Simulation summary

| Crystal | Symmetry | Theory | Result |
|---|---|---|---|
| In3GaPAs3 | Pmm2 | GGA-PBEsol | unit cell volume 208.9 Å³; number of atoms in the cell 8 |
| Mg3PdAu2Ga3 | P-62m | r²SCAN | unit cell volume (Z = 1) 154.2 Å³ |
| NbMn2Al | Fm-3m | GGA-PBEsol | unit cell volume (16 atoms) 208.1 Å³ |
| HfZrVRe3 | P63mc | GGA-PBE | unit cell volume (12 atoms) 205.8 Å³; volume per atom 17.15 Å³ |
| Nb2Au4Cd3 | P-3m1 | GGA-PBEsol | unit cell volume 162.2 Å³; number of formula units Z 1 |
| WAl | Cmmm | GGA-PBE | unit cell volume 61.74 Å³; number of formula units Z 2 |
| CsKTl2O2 | P-1 | GGA-PBEsol | unit cell volume 308.4 Å³; number of formula units Z 2 |
| Ag3Pt4 | I4/mmm | EAM (force field) | unit cell volume 220.3 Å³; number of atoms in the cell 14; volume per atom 15.73 Å³ |